First-principles data

| Formula | Symmetry | Theory | Lowest direct exciton energy (G0W0+BSE) [eV] | Calculated exciton binding energy included in the optical gap [eV] |
|---|---|---|---|---|
| ZrP2S6 | P42/m, tetragonal | G0W0 with the Bethe-Salpeter equation (from r2SCAN) | 2.86 | 0.40 |